Simulation summary

We ran PBEsol on PbTiO2Te in P4/mmm, tetragonal and found that its cell volume is 90.44 Å³ and its number of atoms in the cell is 5.

We ran r²SCAN+rVV10 on NaBaInSe3 in Cmcm, orthorhombic and found that its volume of the unit cell (24 atoms) is 684.0 Å³ and its volume per atom is 28.50 Å³.

When ordered Zr0.5Ti0.5Au4 in P4/m, tetragonal is calculated with EAM (force field), the cell volume is 181.1 Å³ and the number of atoms in the cell is 10.

We ran r2SCAN on La2NiRu in P21/m, monoclinic and found that its cell volume (Z = 2) is 185.1 Å³.

When Sc3Mg in P4/mmm, tetragonal is calculated with r2SCAN, the volume of the unit cell (Z = 1) is 97.80 Å³.

We ran r²SCAN+U on Li2FeO3 in P21/c and found that its unit cell volume (Z = 4) is 201.4 Å³.

When Nb2MnSi2 in P4/mbm is calculated with r2SCAN (remark: not the ground state), the unit cell volume (10 atoms) is 150.2 Å³.

When TaCr2AlC2 in P63/mmc, hexagonal is calculated with PET-OMat-S (machine-learned potential), the volume of the conventional unit cell (12 atoms) is 138.8 Å³ and the volume per atom is 11.57 Å³.

We ran MS0 on CsZn4Bi2As in P4/mmm, tetragonal and found that its cell volume is 218.8 Å³ and its number of formula units Z is 1.

We ran r2SCAN on TlBi2F7 in P21/c, monoclinic and found that its cell volume V (40 atoms) is 665.2 Å³ and its volume per atom is 16.63 Å³.

When rhombohedral CsGeBr3 in R3m is calculated with rev-vdW-DF2, the unit cell volume (hexagonal axes, Z = 3) is 523.0 Å³.

We ran SG4 on In2Al4P3Sb3 in P3m1, trigonal and found that its unit cell volume is 312.8 Å³ and its number of formula units Z is 1.